Calculated properties

When CdAs2 (I4122) is calculated with DFT (LDA), the cell volume is 288.7 Å³ and the number of atoms in the cell is 12.

When Zr3GaO (Cmcm) is calculated with DFT-HSE06, the cell volume is 336.1 Å³ and the number of atoms in the cell is 20.

When AgCuSb (F-43m) is calculated with DFT-HSE06, the cell volume (Z = 4) is 237.0 Å³.

We ran DFT-PBEsol on HfVO4 (Cmmm, orthorhombic) and found that its cell volume (Z = 2) is 132.5 Å³.

When TiSi (Cmmm, orthorhombic) is calculated with DFT-PBE, the cell volume (4 atoms) is 58.32 Å³.

We ran DFT-r2SCAN on SnSi3O8 (P3m1, trigonal) and found that its cell volume (12 atoms) is 232.3 Å³.

We ran CHGNet 0.3.0+D3(BJ) (machine-learned potential) on MgLa2TiO6 (C2/m, monoclinic) and found that its cell volume is 242.3 Å³, its number of atoms in the cell is 20 and its volume per atom is 12.12 Å³.

When Er2Y5Pd2Te2 (Imm2, orthorhombic) is calculated with DFT-r2SCAN, the cell volume is 598.8 Å³ and the number of formula units Z is 2.

When GaGeO3 (P-31m, trigonal) is calculated with DFT-PBEsol, the cell volume (10 atoms) is 125.3 Å³.

We ran PET-MAD-S 1.6 (machine-learned potential) on Ba2Ca2SiGeS8 (Pm) and found that its cell volume is 354.7 Å³, its number of formula units Z is 1 and its volume per atom is 25.34 Å³.

We ran DFT (LDA) on TiPt3Ag2 (Cmmm) and found that its cell volume is 180.3 Å³, its number of formula units Z is 2 and its volume per atom is 15.02 Å³.

We ran DFT-PBE on Li5ReO6 (C2/m, monoclinic) and found that its cell volume is 212.6 Å³ and its number of formula units Z is 2.

We ran SevenNet-0 (machine-learned potential) on Rh3CoNi2 (R32, rhombohedral) and found that its cell volume (hexagonal axes, 18 atoms) is 229.5 Å³.

We ran DFT-r2SCAN on CeDy2TmN4 (P2/m, monoclinic) and found that its cell volume (Z = 1) is 118.1 Å³.

When RbCuSe (I4/mmm, tetragonal) is calculated with r2SCAN+D3(BJ)-ATM, the cell volume (Z = 8) is 849.4 Å³.

When ThTaN3 (R3c, rhombohedral) is calculated with DFT-r2SCAN, the cell volume (hexagonal axes) is 397.8 Å³, the number of atoms in the cell is 30 and the volume per atom is 13.26 Å³.

When Ta4NbW (P4/mmm) is calculated with r2SCAN+SOC, the cell volume (Z = 1) is 105.7 Å³.

We ran DFT-r2SCAN on Al2Sc2InGa2N7 (Imm2, orthorhombic) and found that its cell volume is 286.2 Å³ and its number of atoms in the cell is 28.

When NdPd4As2 (P42/mnm, tetragonal) is calculated with DFT-r2SCAN, the cell volume (Z = 2) is 245.0 Å³.

When AuAgBi4 (P4/mmm, tetragonal) is calculated with DFT-HSE06, the cell volume (Z = 1) is 173.3 Å³ and the volume per atom is 28.89 Å³.

When LiAgCu (P3m1, trigonal) is calculated with rMS-RPBEl, the cell volume (3 atoms) is 43.83 Å³.

We ran vdW-DF-cx on calcite-type GaBO3 and found that its cell volume (hexagonal axes, 30 atoms) is 260.1 Å³ and its volume per atom is 8.670 Å³.

When La2YCu3O6 (C2/m, monoclinic) is calculated with SevenNet-l3i5 (machine-learned potential), the cell volume (Z = 2) is 419.1 Å³.

When Rh2Pt (Immm, orthorhombic) is calculated with DFT-HSE06, the cell volume is 84.17 Å³, the number of atoms in the cell is 6 and the volume per atom is 14.03 Å³.

We ran DFT-r2SCAN on RuGaAl (P4/nmm) and found that its cell volume is 83.04 Å³ and its number of atoms in the cell is 6.

We ran DFT-PBE on Mn2Fe4As3 (Amm2, orthorhombic) and found that its cell volume is 231.1 Å³ and its number of atoms in the cell is 18.

When HfZrSe4 (I-4m2, tetragonal) is calculated with DFT-PBEsol, the cell volume is 304.9 Å³ and the number of formula units Z is 2.

We ran WC on LaBiAl2O6 (P4/mmm) and found that its cell volume (Z = 1) is 107.3 Å³.

We ran PBE+U on EuPd2Ge (Pnma) and found that its cell volume (16 atoms) is 321.1 Å³ and its volume per atom is 20.07 Å³.

We ran rev-vdW-DF2 on CaTiBr6 (C2, monoclinic) and found that its cell volume (Z = 2) is 496.8 Å³.

When Na2C2 (Immm, orthorhombic) is calculated with DFT-r2SCAN, the cell volume is 144.8 Å³ and the number of formula units Z is 2.

When K2HgPdBr6 (P21/c, monoclinic) is calculated with r2SCAN+rVV10, the cell volume (Z = 2) is 618.8 Å³ and the volume per atom is 30.94 Å³.